LiNbO3-type magnesium titanate (No. 161) by r2SCAN meta-GGA (remark: signs depend on the cell's orientation) => second-order non-linear optical coefficient d33 -22.2 pm/V, second-order non-linear optical coefficient d31 -4.11 pm/V, second-order non-linear optical coefficient d22 2.79 pm/V
Cu2CdGeS4 (I-42m) by r2SCAN meta-GGA (remark: signs depend on the cell's orientation) => second-order non-linear optical coefficient d14 -48.8 pm/V
CuCdAlS3 (No. 8) by r2SCAN meta-GGA (remark: signs depend on the cell's orientation) => second-order non-linear optical coefficient d32 -21.6 pm/V, second-order non-linear optical coefficient d33 -19.1 pm/V, second-order non-linear optical coefficient d11 12.8 pm/V, second-order non-linear optical coefficient d31 10.8 pm/V, second-order non-linear optical coefficient d12 1.12 pm/V, second-order non-linear optical coefficient d13 -0.16 pm/V
Ba2YInTe5 (No. 36) by r2SCAN meta-GGA (remark: signs depend on the cell's orientation) => second-order non-linear optical coefficient d31 -67.3 pm/V, second-order non-linear optical coefficient d32 15.3 pm/V, second-order non-linear optical coefficient d33 5.31 pm/V
wurtzite gallium phosphide by r2SCAN meta-GGA (remark: signs depend on the cell's orientation) => second-order non-linear optical coefficient d33 56.1 pm/V, second-order non-linear optical coefficient d31 -14.7 pm/V
BeP2O6 (beryllium metaphosphate) (No. 20) by r2SCAN meta-GGA (remark: signs depend on the cell's orientation) => second-order non-linear optical coefficient d14 0.27 pm/V
SrCaNF (R3m) by r2SCAN meta-GGA (remark: signs depend on the cell's orientation) => second-order non-linear optical coefficient d31 -15.4 pm/V, second-order non-linear optical coefficient d22 -15.0 pm/V, second-order non-linear optical coefficient d33 0.51 pm/V
C5H8LiNO4 (No. 1) by r2SCAN meta-GGA (remark: signs depend on the cell's orientation) => second-order non-linear optical coefficient d11 -0.13 pm/V, second-order non-linear optical coefficient d32 -0.12 pm/V, second-order non-linear optical coefficient d13 0.08 pm/V, second-order non-linear optical coefficient d23 0.00 pm/V